Computed values

the magnesium mercury zinc selenide MgHg2ZnSe4 (C2, #5) was studied in GGA-PBEsol, where its relative energy vs. I-42m ordering equals -2.050 meV per atom.